Calculations on NZP-type CdZr4(PO4)6 (T/K = 300) with r2SCAN yield a lattice thermal conductivity in 100 nm grains of 1.2 W/(m K), a lattice thermal diffusivity of 0.72 mm²/s and an isochoric heat capacity of 1.88 MJ/(m³ K).